Simulation summary

Calculations on TiBe<sub>2</sub>Ga (space group #225) with r2SCAN meta-GGA yield a unit cell volume (16 atoms) of 189.0 Å³. Calculations on Y<sub>4</sub>AsSbBi<sub>2</sub> (space group #10) with HSE06 hybrid DFT yield a unit cell volume of 233.1 Å³, a number of formula units Z of 1 and a volume per atom of 29.13 Å³. With HSE06 hybrid DFT, we obtain for RbCuZnS2 (space group Cmme) a unit cell volume (Z = 4) of 480.4 Å³. With r2SCAN meta-GGA, we obtain for Ni<sub>2</sub>FeGe (space group #123) a unit cell volume of 46.20 Å³, a number of atoms in the cell of 4 and a volume per atom of 11.55 Å³. Calculations on Ca<sub>3</sub>YO<sub>4</sub> (space group #166) with r2SCAN meta-GGA yield a unit cell volume (hexagonal axes, 48 atoms) of 661.0 Å³. Calculations on delafossite CuInO<sub>2</sub> (space group #166) with r²SCAN+U yield a unit cell volume (hexagonal axes) of 164.4 Å³ and a number of atoms in the cell of 12. Calculations on Ga<sub>5</sub>AlN<sub>2</sub>As<sub>4</sub> (space group #156) with GGA-PBEsol yield a unit cell volume of 224.7 Å³ and a number of formula units Z of 1. With SevenNet-0+D3(BJ) (machine-learned potential), we obtain for SnSiO<sub>4</sub> (space group #22) a unit cell volume of 831.8 Å³ and a number of formula units Z of 8. With PBE+D3(BJ), we obtain for Cu<sub>2</sub>GaBSe<sub>4</sub> (space group #82) a unit cell volume (Z = 2) of 310.5 Å³ and a volume per atom of 19.40 Å³. Calculations on Ti<sub>4</sub>V<sub>3</sub>Co (space group #229) with r2SCAN meta-GGA yield a unit cell volume of 243.8 Å³, a number of formula units Z of 2 and a volume per atom of 15.24 Å³. With GGA-PBE, we obtain for Ti<sub>2</sub>NbCN<sub>2</sub> (space group #71) a unit cell volume of 122.1 Å³ and a number of atoms in the cell of 12. Calculations on simple cubic Bi with DFT-LDA yield a unit cell volume (1 atom) of 32.49 Å³ and a volume per atom of 32.49 Å³. Calculations on L12 ScGa<sub>3</sub> (space group #221) with DFT-LDA yield a unit cell volume (Z = 1) of 63.88 Å³. Calculations on Sc<sub>2</sub>Ta<sub>2</sub>AuAg (space group #8) with SevenNet-0 (machine-learned potential) yield a unit cell volume of 236.6 Å³, a number of atoms in the cell of 12 and a volume per atom of 19.72 Å³. With r²SCAN+rVV10, we obtain for Zr<sub>2</sub>WO<sub>7</sub> (space group #4) a unit cell volume (80 atoms) of 963.2 Å³ and a volume per atom of 12.04 Å³. With r2SCAN meta-GGA, we obtain for Rb<sub>2</sub>TiBrCl<sub>5</sub> (space group #107) a unit cell volume (18 atoms) of 518.0 Å³. Calculations on Ge<sub>2</sub>BiAsTe<sub>5</sub> (space group #8) with r2SCAN meta-GGA yield a unit cell volume (Z = 2) of 573.7 Å³. Calculations on Mg<sub>2</sub>PtCu<sub>3</sub> (space group #166) with r2SCAN meta-GGA yield a unit cell volume (hexagonal axes) of 263.6 Å³ and a number of atoms in the cell of 18. Calculations on BaIr (space group #166) with r2SCAN meta-GGA yield a unit cell volume (hexagonal axes, Z = 6) of 439.9 Å³. Calculations on CaFCl (space group #216) with AM05 yield a unit cell volume (12 atoms) of 234.7 Å³ and a volume per atom of 19.56 Å³. Calculations on Ag<sub>3</sub>SbTe<sub>4</sub> (space group #12) with PET-MAD-S 1.6 (machine-learned potential) yield a unit cell volume (16 atoms) of 434.8 Å³. Calculations on Au<sub>2</sub>Si (space group #63) with HSE06 hybrid DFT yield a unit cell volume of 234.0 Å³ and a number of formula units Z of 4. With GGA-PBEsol, we obtain for Mg2Si (space group P-62m) a unit cell volume (Z = 3) of 173.8 Å³ and a volume per atom of 19.31 Å³. With rMS-RPBEl, we obtain for CdAl<sub>2</sub>C (space group #194) a unit cell volume (Z = 2) of 116.8 Å³. Calculations on Ca<sub>4</sub>Gd<sub>3</sub>At<sub>17</sub> (space group #8) with r2SCAN meta-GGA yield a unit cell volume (48 atoms) of 2423 Å³ and a volume per atom of 50.47 Å³. With r2SCAN meta-GGA, we obtain for NdAcON (space group #123) a unit cell volume (Z = 1) of 73.04 Å³. Calculations on cubic perovskite PbSnO<sub>3</sub> (space group #221) with GGA-PBE yield a unit cell volume (Z = 1) of 69.67 Å³. Calculations on Pb<sub>2</sub>BiNbO<sub>6</sub> (space group #12) with GGA-PBEsol yield a unit cell volume (20 atoms) of 296.5 Å³. Calculations on Mn3ZnF8 (space group P-42m) with GGA-PBEsol yield a unit cell volume of 138.0 Å³ and a number of formula units Z of 1. Calculations on Sr<sub>2</sub>CrOsO<sub>6</sub> (space group #126) with r²SCAN+U yield a unit cell volume (40 atoms) of 476.8 Å³. With SCAN+rVV10, we obtain for Ni<sub>2</sub>CuIn (space group #123) a unit cell volume of 50.58 Å³ and a number of formula units Z of 1. Calculations on Ti<sub>4</sub>Ir<sub>4</sub>SiGe<sub>3</sub> (space group #6) with GGA-PBEsol yield a unit cell volume of 177.9 Å³ and a number of formula units Z of 1.